{"compound": "Pt2AgAu4", "space_group": "P1", "method": "r2SCAN meta-GGA", "unit-cell volume (Z = 2) [Å³]": 234.4, "volume per atom [Å³]": 16.74}